Calculated properties

formula & symmetry & system & method & remark & conduction band minimum below the vacuum level [eV] & experiment \\
\hline
half-Heusler yttrium platinum bismuthide & - & (110) surface, 4.8 Å thick film & DFT-PBEsol & - & 3.48 & - \\
Pb2SeTe & Pmc2_1 & (110) surface, 15.9 Å thick film & DFT-PBE & - & 4.13 & - \\
WSSe & - & two-dimensional (2D) nanosheet & HSE06@PBE & doubtful & 2.92 & - \\
SnO2 (tin dioxide) & - & (100) slab, approximately 7 Å thick, with S on the outermost O sites & DFT-PBE & - & 5.81 & - \\
Mg4ZnS5 & C2/m & (100) surface, 5.3 Å thick film & vdW-DF-cx & - & 3.36 & - \\
MoTe2 (molybdenum ditelluride) & - & two-dimensional (2D) nanosheet, bilayer, 180° twist, Te on top of Te & DFT (LDA) & - & 4.04 & - \\
Sc2GaN3 & P-3m1 & (10-10) surface, 10.8 Å film & DFT-PBEsol & - & 3.28 & - \\
ZrSSe & P3m1 & two-dimensional (2D) nanosheet, 2-layer & DFT (LDA) & doubtful & 5.49 & - \\
zinc-blende cadmium telluride & F-43m & (110) surface, 11.5 Å thick film & HSE06@PBE & - & 3.61 & CdTe (cubic, F-43m): surface electron affinity 4.28 eV \\
HfC (hafnium carbide) & P6_3/mmc & (0001) surface, 9.3 Å thick film & DFT-PBE & - & 3.49 & - \\
WSeTe & - & sheet & DFT (LDA) & doubtful & 3.44 & - \\
Sc2Sb2SeTe5 & Cm & (010) surface, 6.0 Å film & DFT-PBEsol & - & 4.59 & - \\
Ga2TeSe & - & two-dimensional (2D) nanosheet & PBEsol+D3 & doubtful & 4.06 & - \\
SnGe2SeTe2 & P3m1 & (010) surface, 4.2 Å thick film & DFT-PBE & - & 3.94 & - \\
Pb3Sn2Se2Te3 & Imm2 & (010) surface, 9.4 Å thick film & DFT (LDA) & - & 3.96 & - \\
MgZnBrCl3 & - & two-dimensional (2D) nanosheet & PBEsol+D3(BJ) & - & 3.12 & - \\
WSe2 & - & sheet & HSE06+D3(BJ)-ATM & - & 3.27 & - \\
VNbO4 & I-4m2 & (100) surface, 7.8 Å film & DFT (r2SCAN) & - & 4.74 & - \\
1T-SnSSe & - & two-dimensional (2D) nanosheet, 3-layer & PBE+D3(BJ) & doubtful & 5.72 & - \\
Bi2O2Te (bismuth oxytelluride) & I4/mmm & (101) surface, 7.6 Å thick film & DFT (r2SCAN) & - & 3.17 & - \\
HgZn4Se4Te & Imm2 & (100) surface, 8.4 Å film & AM05 & - & 4.07 & - \\
CaCdAsBr & P-6m2 & (11-20) surface, 9.6 Å thick film & hybrid DFT (HSE06) & - & 2.72 & - \\
rutile (titanium dioxide) & - & (100) surface, 9.2 Å thick film & r2SCAN+rVV10 & - & 5.26 & TiO2 (rutile, P42/mnm): surface electron affinity 4 eV (single crystal, derived from Au barrier height, assuming effective mass 9 m0, Au Schottky barrier) \\
BSb & - & sheet, +1.2% biaxial strain in its plane & hybrid DFT (HSE06) & - & 4.19 & - \\